spinel ZnGa2O4 in Fd-3m, -1.5% uniaxial strain along [111] / PET-OMat-S (machine-learned potential) / energy difference ΔE with respect to the unstrained lattice: 1.959 meV per atom / σ_uniaxial (tensile > 0): -3.866 GPa